{"formula": "MgZr2Ag", "sg": "P4mm", "case": "(100) surface, ending in half a plane of ZrAg over MgZr", "xc": "r2SCAN meta-GGA", "displacement of surface zirconium atoms away from the middle of the slab [Å]": -0.21, "displacement of surface silver atoms away from the middle of the slab [Å]": -0.07}
{"formula": "monoclinic Zn2Ge2As3P", "sg": "C2, no. 5", "xc": "r2SCAN meta-GGA", "V_zz at the Zn nucleus [×10²¹ V/m²]": -1.47, "zinc electric field gradient (EFG) asymmetry parameter": 0.70, "magnitude of the Zn quadrupole coupling constant [MHz]": 4.34, "highest Zn NQR frequency [MHz]": 1.21, "V_zz at the Ge nucleus [×10²¹ V/m²]": 0.42, "germanium electric field gradient (EFG) asymmetry parameter": 0.72}
{"formula": "K4CaUSi4O14", "sg": "P-4n2", "xc": "r2SCAN meta-GGA", "calculated minimum direct energy gap [eV]": 2.44, "calculated E_g^SOC [eV]": 2.28}
{"formula": "tetragonal SrCuCl4", "sg": "I4/mcm, no. 140", "xc": "r2SCAN meta-GGA", "mean atomic volume [Å^3/atom]": 25.0}
{"formula": "P21/c Pt5Se4 (10-2) on top of Pnma Fe3C (010)", "xc": "r²SCAN+rVV10", "W_sep [J/m2]": 2.60, "minimum distance across the interface d_min [Å]": 2.36, "work function of Pt5Se4 minus that of Fe3C [eV]": 0.88}
{"formula": "monoclinic K2AlInO4", "sg": "P2/m, no. 10", "xc": "r2SCAN meta-GGA", "mean atomic volume [Å^3/atom]": 12.9}
{"formula": "monoclinic TaAl", "sg": "P21/m, no. 11", "xc": "r2SCAN meta-GGA", "interband ε_2 at 0.5 eV": 37, "interband ε_2 at 0.75 eV": 32, "interband ε_2 at 1 eV": 26, "interband ε_2 at 1.25 eV": 25, "interband ε_2 at 1.5 eV": 28, "interband ε_2 at 2 eV": 20}
{"formula": "Pn-3m Cu2O(110) on R-3m TlBiS2(10-14)", "xc": "r²SCAN+rVV10", "minimum distance across the interface d_min [Å]": 2.13}
{"formula": "ZrNb", "sg": "Pmmn", "xc": "r2SCAN meta-GGA", "nearest-neighbour Nb–Nb distance [Å]": 2.66, "first-neighbor distance r(Zr–Nb) [Å]": 2.95}
{"formula": "Pb2HgSe2Te", "sg": "P-3m1", "xc": "r²SCAN-L", "remark": "doubtful: the gap is so narrow that the bands may be inverted", "m_h* (harmonic average over directions) [m₀]": 0.640}
{"formula": "monoclinic YCuF5", "sg": "C2/c, no. 15", "xc": "HSE06 hybrid DFT", "calculated minimum direct energy gap [eV]": 5.05}
{"formula": "Sr2Zr7O16", "sg": "R-3", "case": "Zr vacancy, site 18f at 0.0 0.37 0.89", "xc": "r²SCAN with HSE06 band edges", "number of unpaired electrons (q = -4)": 0.00}
{"formula": "cubic AgBi5S8", "sg": "F-43m, no. 216", "xc": "r²SCAN+rVV10 and r²SCAN", "effective e_33 along the optimum direction [C/m²]": 0.10, "largest longitudinal piezoelectric charge coefficient [pC/N]": 5.7, "highest piezoelectric d constant for shear deformation [pC/N]": 9.9, "magnitude of d_h [pC/N]": 0.0, "max. longitudinal piezo voltage constant g [mV m/N]": 25.4, "largest squared thickness coupling factor [%]": 0.1}
{"formula": "tetragonal Ti5Ni4Ir", "sg": "P4/mmm, no. 123", "case": "iridium-193 Mössbauer spectra", "xc": "r2SCAN meta-GGA", "Ir isomer shift δ (vs. Ir metal) [mm/s]": 1.37}
{"formula": "cubic HfB12", "sg": "Fm-3m, no. 225", "xc": "r2SCAN meta-GGA", "PDOS(E_F) of hafnium 5d orbitals per eV per atom of Hf": 0.32, "PDOS(E_F) of boron 2p orbitals per eV per atom of B": 0.071}
{"formula": "hexagonal MnPdGe", "sg": "P-62m, no. 189", "xc": "r2SCAN meta-GGA", "slope of ln(magnetic moment) vs. ln(volume)": 0.55, "bulk modulus B [GPa]": 115}
{"formula": "ScWN3", "sg": "P21/m", "xc": "HSE06 hybrid DFT", "calculated minimum direct energy gap [eV]": 2.79, "calculated E_g^SOC [eV]": 2.60, "calculated minimum direct band gap with spin-orbit coupling [eV]": 2.80}
{"formula": "TiNbGaC", "sg": "P-6m2", "case": "Si substituting for C, 25% Si", "xc": "HSE06 hybrid DFT", "density of states within about 0.4 eV of the Fermi energy [states/eV per atom]": 0.312}
{"formula": "Pd5SnTe2", "sg": "I4/mmm", "xc": "Eliashberg theory (on r²SCAN's linear response, with PBEsol's spin-orbit correction)", "γ (r2SCAN, with SOC correction if any) [mJ/(mol K²)]": 9.22, "T_c (anisotropic Eliashberg, r2SCAN, any SOC correction included) [K]": 0.0, "dimensionless e-ph coupling constant": 0.32, "superconducting critical temperature T_c from the isotropic Eliashberg equations [K]": 0.0, "λ_ep⟨(ħω)²⟩ in r²SCAN, including any correction for spin–orbit coupling [meV²]": 54, "logarithmic moment ω_log of the Eliashberg spectral function at the r2SCAN level, after any spin-orbit correction [meV]": 10.5}
{"formula": "tetragonal Hf3TiCN2", "sg": "I4mm, no. 107", "xc": "r2SCAN meta-GGA", "mean atomic volume [Å^3/atom]": 13.0}
{"formula": "orthorhombic CdVO3", "sg": "Pnma, no. 62", "xc": "r²SCAN with the gap of HSE06, with independent particles", "optical constant k of the film at 365 nm": 0.28, "n_film(365 nm)": 2.18}
{"formula": "LiAlSe2", "sg": "I-42d", "case": "(110) surface, 8.3 Å film", "xc": "DFT-LDA", "surface IP [eV]": 6.28}
{"formula": "tetragonal NaAg4Br5", "sg": "I4/mmm, no. 139", "case": "-0.8% (001) biaxial strain", "xc": "HSE06 hybrid DFT", "a-axis length [Å]": 4.110, "c lattice constant [Å]": 29.50, "density [g cm⁻³]": 5.693, "⟨d_NN⟩ [Å]": 2.906, "minimum first-shell coordination distance d_min of Ag [Å]": 2.906, "maximum first-shell Ag–neighbour separation r_max [Å]": 2.956}
{"formula": "monoclinic B4C", "sg": "Cm, no. 8", "case": "F-on-C substitution, 2a site at (0.82, 0, 0.7)", "xc": "r²SCAN with HSE06 band edges", "remark": "further charges may be stable", "ZPL energy for electron capture by the +1 charge state [eV]": 1.94, "d_FC (electron capture, initial charge state +1) [eV]": 1.31, "average vibrational quantum for electron capture by a centre of charge +1 [meV]": 39, "Huang–Rhys factor (lower bound) for electron capture in the +1 charge state": 33.3, "classical CC-diagram barrier to nonradiative electron trapping by a defect of charge +1 [eV]": 0.08}